Simulation summary

We ran r2SCAN on lead incorporated on the aluminum site (Pb(Al)) in a-Al40O60 (site-averaged) (remark: the same calculation in HSE06 failed its lab check; a learned potential made the glass) and found that its transition level ε(+1/0) measured from the VBM is 1.28 eV, its transition level ε(0/-1) measured from the VBM is 1.10 eV and its transition level ε(+1/-1) measured from the VBM is 1.19 eV. When Cl on O's site in CaBi2O4 in C2/m (site 4i at 0.37 0 0.04) is calculated with r²SCAN with HSE06 band edges (remark: further charges may be stable), the transition level ε(+1/0) measured from the VBM is 2.62 eV.